First-principles data

crystal, functional, remark, "Ea(H2(g) dissociative adsorption, r2SCAN) [eV]", dissociation barrier of adsorbed H2 (r2SCAN) [eV], transition-state energy ETS for dissociative adsorption of H2 (r²SCAN) [eV], "E_ads(dissociated H2, adjacent fragments, r2SCAN) [eV]"
Chevrel-phase Mo6US8 (11-20), DFT-r2SCAN, "on (11−20), next to S and U", 1.4, 1.75, 1.40, 1.31